DFT results

sodium indate [No. 166]; PET-OMAD-S (machine-learned potential); bulk modulus 93 GPa